[r2SCAN] K3PtHS2O6Cl2 in No. 36: electron mass parallel to the a-axis = 0.83 mₑ, electron effective mass along the c axis = 1.9 mₑ, me* along b = 2.3 mₑ